DFT results

With r2SCAN+rVV10, we obtain for rhombohedral Y₄Se₃ (R3̄m, No. 166) an Im ε_inter at ħω = 0.5 eV of 69, an Im ε_inter at ħω = 0.75 eV of 57, an Im ε_inter at ħω = 1 eV of 47, an Im ε_inter at ħω = 1.25 eV of 29, an Im ε_inter at ħω = 1.5 eV of 15 and an Im ε_inter at ħω = 2 eV of 6.7.
Calculations on monoclinic C₁₀H₁₆ClNO (P2₁, No. 4) with HSE06 yield a calculated bandgap energy of 5.2 eV.
Calculations on monoclinic lead monotelluride (Cm, No. 8) with r2SCAN+rVV10 yield an average Bader volume of Pb of 29.6 Å^3 and an average Bader volume of Te of 40.8 Å^3.
With r2SCAN+rVV10, we obtain for triclinic Cs₈CuAu₈I₁₆Br₇ (P1, No. 1) a formation energy per atom of -0.8 eV/atom.